Calculated properties

| Compound | Symmetry | Theory | Free path beyond which half of the heat is carried at 300 K by the Boltzmann equation in HSE06 [nm] | Share of the heat-carrying phonons' scattering that is by four-phonon collisions at 300 K by the Boltzmann equation in HSE06 [%] |
|---|---|---|---|---|
| K2Fe4O7 | P-31m | HSE06 hybrid DFT | 25.0 | 10.9 |